First-principles data

Q: What does r2SCAN+rVV10 give for InSbTe2 [R3m]?
A: The nearest neighbours (Sb–Te) is 3.05 Å and the nearest neighbours (In–Te) is 3.19 Å.

Task: estimate the r2SCAN+rVV10 result for CsTl₂ScCl₆ [R3̄].
Answer: nearest neighbours (Sc–Cl) 2.49 Å, nearest neighbours (Tl–Cl) 3.16 Å and nearest neighbours (Cs–Cl) 3.35 Å

Task: estimate the DFT (r2SCAN) result for Y₂NiCu₃Al₄ [P4̄m2].
Answer: nearest neighbours (Cu–Al) 2.39 Å, nearest neighbours (Ni–Al) 2.39 Å and nearest neighbours (Y–Cu) 3.15 Å

Task: estimate the DFT (r2SCAN) result for Ni₃PdSi₄ [Pmm2].
Answer: nearest neighbours (Ni–Si) 2.33 Å and nearest neighbours (Pd–Si) 2.36 Å

Task: estimate the DFT (r2SCAN) result for Y₂MgGa₉ [P4/mmm].
Answer: nearest neighbours (Ga–Ga) 2.87 Å, nearest neighbours (Mg–Ga) 2.87 Å and nearest neighbours (Y–Ga) 2.99 Å

Q: What does DFT (r2SCAN) give for CePuRh2P2 [P-3m1]?
A: The nearest neighbours (Rh–P) is 2.38 Å, the nearest neighbours (Pu–P) is 2.96 Å and the nearest neighbours (Ce–Rh) is 2.99 Å.

Task: estimate the DFT (r2SCAN) result for La8Co4Au [C2/m].
Answer: nearest neighbours (La–Co) 2.34 Å and nearest neighbours (Co–Au) 2.75 Å

Q: What does r2SCAN+rVV10 give for C₉H₁₃Cl₃N₂O [P1̄]?
A: The nearest neighbours (H–N) is 1.04 Å, the nearest neighbours (C–H) is 1.08 Å, the nearest neighbours (C–O) is 1.27 Å, the nearest neighbours (C–N) is 1.31 Å, the nearest neighbours (C–C) is 1.37 Å and the nearest neighbours (C–Cl) is 1.73 Å.